r2SCAN gives monoclinic AlGaAg2Se2S2 (11-1) in C2 a surface energy per unit area of 0.40 J m⁻².